{"compound": "monoclinic Ta₂O₅", "space_group": "Cm, No. 8", "method": "r2SCAN", "elastic stiffness C44 [GPa]": 69.7, "elastic stiffness C55 [GPa]": 85.2, "elastic stiffness C66 [GPa]": 62.9, "elastic stiffness C15 [GPa]": -28.7, "elastic stiffness C25 [GPa]": 20.6, "elastic stiffness C35 [GPa]": -37.6}
{"compound": "trigonal SrCd₂As₂", "space_group": "P3̄m1, No. 164", "method": "r2SCAN+rVV10", "elastic stiffness C11 [GPa]": 109, "elastic stiffness C12 [GPa]": 35.6, "elastic stiffness C13 [GPa]": 30.3, "elastic stiffness C33 [GPa]": 89.7, "elastic stiffness C44 [GPa]": 28.7, "elastic stiffness C14 [GPa]": 3.4}
{"compound": "Ba8Pt3Ag2", "space_group": "C2/m", "method": "r2SCAN", "elastic stiffness C44 [GPa]": 9.5, "elastic stiffness C55 [GPa]": 10.6, "elastic stiffness C66 [GPa]": 6.4, "elastic stiffness C15 [GPa]": 0.4, "elastic stiffness C25 [GPa]": 0.9, "elastic stiffness C35 [GPa]": -1.4}
{"compound": "La3GeSb", "space_group": "Cmcm", "method": "r2SCAN+rVV10", "elastic stiffness C44 [GPa]": 25.5, "elastic stiffness C55 [GPa]": 32.9, "elastic stiffness C66 [GPa]": 38.6}
{"compound": "HfB2O5", "space_group": "P21/c", "method": "r2SCAN", "elastic stiffness C46 [GPa]": -10.0}
{"compound": "hexagonal Ba₃ZnIr₂O₉", "space_group": "P6₃/mmc, No. 194", "method": "r2SCAN", "elastic stiffness C11 [GPa]": 197, "elastic stiffness C12 [GPa]": 89.5, "elastic stiffness C13 [GPa]": 76.6, "elastic stiffness C33 [GPa]": 246, "elastic stiffness C44 [GPa]": 34.9}
{"compound": "monoclinic Sr₃IrZn₃", "space_group": "C2/m, No. 12", "method": "r2SCAN", "elastic stiffness C46 [GPa]": 1.3}
{"compound": "monoclinic Cs₂PuO₂Cl₄", "space_group": "C2/m, No. 12", "method": "r2SCAN+rVV10", "elastic stiffness C44 [GPa]": 5.5, "elastic stiffness C55 [GPa]": 8.2, "elastic stiffness C66 [GPa]": 9.6, "elastic stiffness C15 [GPa]": -3.4, "elastic stiffness C25 [GPa]": -3.4, "elastic stiffness C35 [GPa]": -1.7}
{"compound": "monoclinic Pd₃Se₄", "space_group": "C2/m, No. 12", "method": "r2SCAN", "elastic stiffness C46 [GPa]": 4.7}
{"compound": "cubic La₂Sn₂O₇", "space_group": "Fd3̄m, No. 227", "method": "r2SCAN", "elastic stiffness C11 [GPa]": 278, "elastic stiffness C12 [GPa]": 121, "elastic stiffness C44 [GPa]": 90.8}
{"compound": "monoclinic AgPO₃", "space_group": "P2₁/c, No. 14", "method": "r2SCAN", "elastic stiffness C44 [GPa]": 20.2, "elastic stiffness C55 [GPa]": 20.9, "elastic stiffness C66 [GPa]": 18.4, "elastic stiffness C15 [GPa]": 4.8, "elastic stiffness C25 [GPa]": 0.0, "elastic stiffness C35 [GPa]": 5.2}
{"compound": "hexagonal TmNiP", "space_group": "P6₃/mmc, No. 194", "method": "r2SCAN", "elastic stiffness C11 [GPa]": 268, "elastic stiffness C12 [GPa]": 116, "elastic stiffness C13 [GPa]": 92.5, "elastic stiffness C33 [GPa]": 164, "elastic stiffness C44 [GPa]": 76.2}
{"compound": "monoclinic Ca₄Al₂Si₂O₁₁", "space_group": "C2, No. 5", "method": "r2SCAN", "elastic stiffness C46 [GPa]": -21.4}
{"compound": "trigonal TiNb₃V₈", "space_group": "P3m1, No. 156", "method": "r2SCAN", "elastic stiffness C11 [GPa]": 228, "elastic stiffness C12 [GPa]": 172, "elastic stiffness C13 [GPa]": 156, "elastic stiffness C33 [GPa]": 247, "elastic stiffness C44 [GPa]": 24.0, "elastic stiffness C14 [GPa]": -2.6}
{"compound": "triclinic Mg₂Pd₅Pt₄", "space_group": "P1̄, No. 2", "method": "r2SCAN", "elastic stiffness C24 [GPa]": -17.9, "elastic stiffness C25 [GPa]": -9.9, "elastic stiffness C26 [GPa]": -0.4, "elastic stiffness C34 [GPa]": 14.2, "elastic stiffness C35 [GPa]": 15.2, "elastic stiffness C36 [GPa]": -10.7}
{"compound": "orthorhombic LaRh₂P", "space_group": "Cmmm, No. 65", "method": "r2SCAN", "elastic stiffness C11 [GPa]": 231, "elastic stiffness C12 [GPa]": 120, "elastic stiffness C13 [GPa]": 103, "elastic stiffness C22 [GPa]": 253, "elastic stiffness C23 [GPa]": 98.1, "elastic stiffness C33 [GPa]": 210}
{"compound": "triclinic BiCuW₂O₈", "space_group": "P1̄, No. 2", "method": "r2SCAN", "elastic stiffness C11 [GPa]": 162, "elastic stiffness C12 [GPa]": 86.3, "elastic stiffness C13 [GPa]": 49.1, "elastic stiffness C22 [GPa]": 220, "elastic stiffness C23 [GPa]": 77.5, "elastic stiffness C33 [GPa]": 110}
{"compound": "NbPdGa", "space_group": "I4mm", "method": "r2SCAN", "elastic stiffness C11 [GPa]": 267, "elastic stiffness C12 [GPa]": 134, "elastic stiffness C13 [GPa]": 148, "elastic stiffness C33 [GPa]": 254, "elastic stiffness C44 [GPa]": 107, "elastic stiffness C66 [GPa]": 56.3}
{"compound": "cubic V₃Mo₅", "space_group": "Im3̄m, No. 229", "method": "r2SCAN", "elastic stiffness C11 [GPa]": 441, "elastic stiffness C12 [GPa]": 154, "elastic stiffness C44 [GPa]": 71.6}
{"compound": "orthorhombic ZrPdGe", "space_group": "Pnma, No. 62", "method": "r2SCAN", "elastic stiffness C44 [GPa]": 85.7, "elastic stiffness C55 [GPa]": 82.3, "elastic stiffness C66 [GPa]": 106}
{"compound": "orthorhombic Hg₂InCl", "space_group": "Cmcm, No. 63", "method": "r2SCAN+rVV10", "remark": "elastically unstable", "elastic stiffness C44 [GPa]": 0.9, "elastic stiffness C55 [GPa]": 17.3, "elastic stiffness C66 [GPa]": -2.9}
{"compound": "SrAs2Se4", "space_group": "P1", "method": "r2SCAN+rVV10", "elastic stiffness C45 [GPa]": -0.6, "elastic stiffness C46 [GPa]": -0.3, "elastic stiffness C56 [GPa]": -0.2}
{"compound": "monoclinic BaCa₂Ag₂", "space_group": "P2₁/m, No. 11", "method": "r2SCAN", "elastic stiffness C11 [GPa]": 39.8, "elastic stiffness C12 [GPa]": 18.9, "elastic stiffness C13 [GPa]": 18.9, "elastic stiffness C22 [GPa]": 38.2, "elastic stiffness C23 [GPa]": 23.9, "elastic stiffness C33 [GPa]": 30.6}
{"compound": "MgRh3Sn2", "space_group": "Cmmm", "method": "r2SCAN", "elastic stiffness C11 [GPa]": 233, "elastic stiffness C12 [GPa]": 112, "elastic stiffness C13 [GPa]": 137, "elastic stiffness C22 [GPa]": 237, "elastic stiffness C23 [GPa]": 140, "elastic stiffness C33 [GPa]": 219}
{"compound": "Y3BiTe2", "space_group": "Immm", "method": "r2SCAN+rVV10", "elastic stiffness C11 [GPa]": 107, "elastic stiffness C12 [GPa]": 16.7, "elastic stiffness C13 [GPa]": 72.1, "elastic stiffness C22 [GPa]": 165, "elastic stiffness C23 [GPa]": 15.9, "elastic stiffness C33 [GPa]": 107}
{"compound": "monoclinic La₄Bi₂AsSe", "space_group": "P2/m, No. 10", "method": "r2SCAN+rVV10", "elastic stiffness C44 [GPa]": 52.8, "elastic stiffness C55 [GPa]": 52.6, "elastic stiffness C66 [GPa]": 36.8, "elastic stiffness C15 [GPa]": -20.2, "elastic stiffness C25 [GPa]": 19.9, "elastic stiffness C35 [GPa]": -0.3}
{"compound": "monoclinic KGd(CO₃)₂", "space_group": "C2/c, No. 15", "method": "r2SCAN", "elastic stiffness C44 [GPa]": 13.4, "elastic stiffness C55 [GPa]": 24.1, "elastic stiffness C66 [GPa]": 65.4, "elastic stiffness C15 [GPa]": 4.9, "elastic stiffness C25 [GPa]": -7.4, "elastic stiffness C35 [GPa]": 3.7}
{"compound": "CuAl", "space_group": "Cm", "method": "r2SCAN", "elastic stiffness C11 [GPa]": 218, "elastic stiffness C12 [GPa]": 105, "elastic stiffness C13 [GPa]": 80.8, "elastic stiffness C22 [GPa]": 193, "elastic stiffness C23 [GPa]": 80.5, "elastic stiffness C33 [GPa]": 225}
{"compound": "orthorhombic CaNb₃O₆", "space_group": "Immm, No. 71", "method": "r2SCAN", "elastic stiffness C11 [GPa]": 262, "elastic stiffness C12 [GPa]": 107, "elastic stiffness C13 [GPa]": 118, "elastic stiffness C22 [GPa]": 362, "elastic stiffness C23 [GPa]": 123, "elastic stiffness C33 [GPa]": 363}
{"compound": "triclinic SrVO₃", "space_group": "P1̄, No. 2", "method": "r2SCAN+U", "elastic stiffness C24 [GPa]": 24.1, "elastic stiffness C25 [GPa]": 6.3, "elastic stiffness C26 [GPa]": 1.2, "elastic stiffness C34 [GPa]": 20.9, "elastic stiffness C35 [GPa]": -0.3, "elastic stiffness C36 [GPa]": 2.2}
{"compound": "trigonal Mg₂Ga₂Se₃S₂", "space_group": "P3̄m1, No. 164", "method": "r2SCAN+rVV10", "elastic stiffness C11 [GPa]": 108, "elastic stiffness C12 [GPa]": 36.5, "elastic stiffness C13 [GPa]": 14.6, "elastic stiffness C33 [GPa]": 56.2, "elastic stiffness C44 [GPa]": 14.6, "elastic stiffness C14 [GPa]": 1.1}
{"compound": "triclinic LiTiO(PO₄)", "method": "r2SCAN", "elastic stiffness C24 [GPa]": -11.0, "elastic stiffness C25 [GPa]": -5.6, "elastic stiffness C26 [GPa]": 7.1, "elastic stiffness C34 [GPa]": -9.0, "elastic stiffness C35 [GPa]": 5.2, "elastic stiffness C36 [GPa]": 2.1}